According to DFT-r2SCAN, Be on Al's site next to Sc on Al's site in wurtzite AlN (P63mc) has a lowest energy found relative to the nearest pair (charge -1, 4.37 Å apart) of 0.08 eV.
At the DFT-r2SCAN level, As_Si-Ge_Si in c-Si shows a lowest energy found relative to the nearest pair (charge +1, 3.85 Å apart) of 0.00 eV, a lowest energy found relative to the nearest pair (charge +1, 4.52 Å apart) of 0.01 eV and a lowest energy found relative to the nearest pair (charge +1, 5.45 Å apart) of 0.00 eV.